Calculated properties

crystal & symmetry & system & functional & remark & result \\
\hline
cubic Y2O3 & Ia-3 & vacancy of O next to interstitial H & DFT-HSE06 & shallow levels aren't counted & highest stable charge 3 e; lowest stable charge -2 e \\
indium gallium zinc oxide & P2/m, monoclinic & Mg on the Zn site next to Li on the Zn site (Mg_Zn–Li_Zn), an ordered alloy & DFT-HSE06 & shallow levels aren't counted & highest stable charge 1 e; lowest stable charge -1 e \\
monoclinic hafnium(IV) oxide & - & S on the O site next to Nb on the Hf site (S_O–Nb_Hf) & DFT-HSE06 & Nb_Hf–S_O(+7) may not be converged; a level of Nb_Hf–S_O may be missing; shallow levels aren't counted & highest stable charge 7 e \\
red copper oxide & Pn-3m, cubic & vacant Cu site (Va_Cu) & DFT-HSE06 & the host may rearrange around v_Cu(0); shallow levels aren't counted & highest stable charge 0 e \\
cubic diamond (carbon) & - & C self-interstitial next to Mg at a substitutional site (C_i–Mg_C) & DFT-HSE06 & Mg_C–C_i(+2) has rearranged away from the named sites; shallow levels aren't counted & highest stable charge 2 e \\
diamond cubic Si & Fd-3m & Te on Si's site next to interstitial F & DFT-HSE06 & shallow levels aren't counted & highest stable charge 1 e; lowest stable charge 0 e \\
sinoite (disilicon dinitride oxide) & - & H interstitial defect (H_i) & DFT-HSE06 & shallow levels aren't counted & highest stable charge 1 e; lowest stable charge -1 e \\